Simulation summary

We ran HSE06 on K2BaMo2O8 (R-3m) and found that its theoretical bandgap is 5.98 eV.